First-principles data

## PbLaO [No. 129]
r²SCAN results
net moment: 0.00 μB/formula unit

## FeWCl5 [No. 12]
r2SCAN+U+rVV10 results
net moment: 7.0 μB/formula unit

## V5B6 [No. 65]
r²SCAN results
net moment: 0.00 μB/formula unit

## L12 Fe3Ga
WC results
net moment: 7.01 μB/formula unit

## AlSi8S [P-3m1]
rev-vdW-DF2 results
net moment: 0.00 μB/formula unit

## CoCu [No. 164]
r²SCAN results
remark: other calculations of this phase find no net moment
net moment: 1.85 μB/formula unit

## CaAg2WS4 [Pca21]
r²SCAN results
net moment: 0.00 μB/formula unit

## Ti7Ni6 [R-3m]
r²SCAN results
remark: the magnetic order is undecided
net moment: 3.08 μB/formula unit

## ThCr2Si2-type Co2TlS2
GGA-PBE results
remark: other calculations of this phase find no net moment
net moment: 1.77 μB/formula unit

## Hg2Sn3S8 [No. 12]
r2SCAN+rVV10 results
net moment: 0.00 μB/formula unit

## Cu15Sc7Ir8O30 [C2/m]
HSE results
net moment: 0.00 μB/formula unit

## Li3MgPd4Be16 [No. 215]
r²SCAN results
net moment: 0.00 μB/formula unit

## Ba2YCl7 [P21/c]
r2SCAN+rVV10 results
net moment: 0.00 μB/formula unit

## AgUF6 [No. 84]
r2SCAN+U results
net moment: 0.00 μB/formula unit

## PI4Cl3 [No. 11]
r2SCAN+D4 results
net moment: 0.00 μB/formula unit

## Na2GeTeO6 [No. 163]
r²SCAN results
net moment: 0.00 μB/formula unit

## Zr3AlN [No. 221]
r2SCAN+rVV10 results
net moment: 0.00 μB/formula unit

## Tl2ZnF8 [No. 12]
r2SCAN+rVV10 results
net moment: 0.00 μB/formula unit

## BaMnSb2 [I4/mmm]
GGA-PBE results
remark: not the ground state
net moment: 4.23 μB/formula unit

## Sr2CrOsO6 [P4/mcc]
r2SCAN+U results
net moment: 0.00 μB/formula unit

## PdCu2Zn5 [No. 139]
r²SCAN results
net moment: 0.00 μB/formula unit

## NaBeN [Cmce]
r²SCAN results
net moment: 0.00 μB/formula unit

## Cs3NaOs2O9 [No. 194]
r²SCAN results
net moment: 0.00 μB/formula unit

## CaNiAl9 [No. 194]
r²SCAN results
net moment: 0.00 μB/formula unit

## SrCa5Ir2O12 [P1]
sX-LDA results
remark: another spin order may be lower
net moment: 6.0 μB/formula unit

## CuPdF4 [No. 14]
r2SCAN+U results
net moment: 1.00 μB/formula unit

## Nb4O5 [No. 137]
r2SCAN+rVV10 results
net moment: 0.00 μB/formula unit

## CaFeIrSi2 [No. 119]
r²SCAN results
net moment: 0.00 μB/formula unit

## KSrN4 [No. 141]
r2SCAN+rVV10 results
net moment: 0.00 μB/formula unit

## LuTaO4 (lutetium tantalate) [No. 11]
r2SCANh results
net moment: 0.00 μB/formula unit

## LiMn2F6 [No. 150]
r2SCAN+U results
net moment: 9.0 μB/formula unit

## Mn3InC [Pm-3m]
r²SCAN results
net moment: 0.00 μB/formula unit